Simulation summary

At the r2SCAN+rVV10 level, C14H26N4 (P-1, no. 2) shows a formation energy of -0.1 eV per atom. According to r2SCAN meta-GGA, NdRhGe (Pnma, no. 62) (remark: metallic, and in good metals electrons carry most of the heat) has a bulk over shear modulus of 2.78, a longitudinal sound speed of 4.17 km/s, a transverse sound speed of 2.06 km/s, a mean sound speed of 2.31 km/s, a Debye temperature of 254 K and a minimum lattice thermal conductivity of 0.63 W/(m K). According to r2SCAN meta-GGA, AgInS2 (R-3m) has a rms displacement along one axis at 298 K (Ag) of 0.148 Å, a rms displacement along one axis at 298 K (In) of 0.100 Å and a rms displacement along one axis at 298 K (S) of 0.106 Å. At the r2SCAN+rVV10 level, Co3PtSe8 (C2/m, no. 12) shows a formation energy of -0.3 eV per atom. At the r2SCAN meta-GGA level, CaNiSb (Pnma, no. 62) shows a wavelength (dip in reflectance) of 700 nm and a reflectance (dip in reflectance) of 29 %. According to r2SCAN+rVV10, non-crystalline IZO (In:Zn = 80:20) (remark: a learned potential made the glass) has an electronic dielectric constant of 4.56 and a static dielectric constant of 15.0. According to r2SCAN meta-GGA, CaLaRu2Sn2 (P4mm, no. 99) has a resistivity times mean free path along worst axis of 36.5 ×10⁻¹⁶ Ω m². At the r2SCAN meta-GGA level, Zn3TeO6 (R3, no. 146) shows a largest Pockels coefficient of 1.37 pm/V, a largest n3r of 12.1 pm/V and a largest n3r over the permittivity along the field of 0.81 pm/V. At the r2SCAN meta-GGA level, RbFeUS3 (Cmcm, no. 63) shows a field gradient Vzz (Rb) of -2.53 ×10²¹ V/m², a field gradient's asymmetry (Rb) of 0.67, a quadrupole coupling size (Rb) of 8.17 MHz, a highest NQR line (Rb) of 4.38 MHz, a field gradient Vzz (Fe) of -1.81 ×10²¹ V/m² and a field gradient's asymmetry (Fe) of 0.83. At the r2SCAN meta-GGA level, Mg4CdS5 (I-4m2) (at 600 K) shows a median speed (heat carriers along the best direction) of 2.1 km/s and a median lifetime (heat carriers along the best direction) of 5.4 ps. At the r2SCAN+rVV10 level, BaPdCl4 (Pbcn, no. 60) shows a formation energy of -1.9 eV per atom. According to r2SCAN meta-GGA, NaPdUS3 (Cmcm, no. 63) has an energy above hull of 56 meV/atom, a cohesive energy of 4.61 eV/atom, a density of 5.94 g/cm³ and a formation energy with spin-orbit coupling of -1.366 eV/atom.